KBiTi2O6 (P4mm); r²SCAN, an upper bound; ferroelectric double-well depth 63.6 meV atom⁻¹; polarisation switching energy barrier E_b 63.6 meV atom⁻¹